Simulation summary

compound, space group, system, functional, remark, result
O'3-NaNiO2, No. 12, -, r2SCAN+U, -, per-axis rms displacement of Na atoms from equilibrium at 0 K 0.057 angstrom; per-axis rms displacement of Ni atoms from equilibrium at 0 K 0.035 angstrom; per-axis rms displacement of O atoms from equilibrium at 0 K 0.052 angstrom
ZrMnAu4, P4/mmm, -, r2SCAN, -, B_0 143 GPa
NaSrAs, F-43m, -, LDA, without LO-TO splitting, top zone-centre optical mode 165 cm^-1
monoclinic Nb6CP2, No. 12, -, PBEsol+DMFT, -, largest screened d-shell local moment in the paramagnetic phase 0.062 μ_B; maximum instantaneous local moment of a d shell 1.718 μ_B
hexagonal zirconium iron telluride Zr6FeTe2, No. 189, -, r2SCAN, -, plasma frequency 2.48 eV; √⟨v_F²⟩ 2.93 ×10⁵ m/s; ρ_0λ product 24.6 ×10⁻¹⁶ Ω m²; smallest principal plasma frequency 1.26 eV; maximum plasma energy ħω_p 3.91 eV; ρ_0λ along the best axis 10.5 ×10⁻¹⁶ Ω m²
CrFeCo14, P4/mmm, -, r2SCAN, -, (ρλ)_max (worst transport axis) 13.5 ×10⁻¹⁶ Ω m²; charge-current spin polarization P_j 38 %
cubic lithium scandium nickel silicide LiScNiSi, No. 216, -, r2SCAN, -, ΔH_f -0.66 eV per atom
cubic Li-Ta-Ir-Ga compound LiTaIrGa, No. 216, -, r2SCAN, -, valence-band separation E_v1 − E_v2 2.04 eV
tetragonal Y-Ni-Al compound YNi2Al2, No. 129, -, r2SCAN, -, ΔH_f -0.58 eV per atom
trigonal Ru-Rh-Pt compound RuRh7Pt4, No. 164, -, r2SCAN, -, volume 14.2 Å³ per atom
rhombohedral CuPO3, No. 148, -, r2SCAN, -, distance to the convex hull 73 meV/atom; cohesion energy 4.86 eV per atom; mass per unit volume 3.08 g cm⁻³
tetragonal zirconium vanadium nitride Zr4VN4, No. 87, -, r2SCAN, -, Bader partial charge averaged over Zr sites 1.79 e; Bader partial charge averaged over V sites 0.60 e; Bader partial charge averaged over N sites -1.94 e
ZrOsSi, Pnma, -, r2SCAN + spin-orbit coupling, "The undoped crystal's own electrons and holes change the coefficient by 10 μV/K or more up to 10²⁰ per cm³ at 300 K, up to 10²¹ at 600 K and up to 10²¹ at 900 K, and the second set's often at heavier doping and lower temperature too. Those values, of which some even have their sign reversed, hang on the overlap, and on giving electrons and holes the same relaxation time. HSE06 gives these bands a gap of 0.02 eV", undoped electrical conductivity over relaxation time at 300 K 17 ×10¹⁸ per Ω m s; undoped electrical conductivity over relaxation time at 600 K 25 ×10¹⁸ per Ω m s; undoped electrical conductivity over relaxation time at 900 K 36 ×10¹⁸ per Ω m s
monoclinic yttrium tungsten nitride YWN3, No. 11, at 600 K, r2SCAN, -, frequency below which phonons contribute 50% of κ_L 64 cm^-1; frequency below which phonons contribute 90% of κ_L 286 cm^-1
ZnAl2SnSb4, I-42m, -, r2SCAN, without LO-TO splitting, top zone-centre optical mode 319 cm^-1
amorphous W64Nb36, -, -, r2SCAN, a learned potential made the glass; some cells are partly ordered, dens. 14.6 g cm⁻³